Within vdW-DF-cx, rock-salt AgBr [No. 225] is found to have a TO phonon at Γ of 90.8 cm⁻¹. In the lab, it shows a zone-centre TO phonon of 2.37 THz (NaCl structure).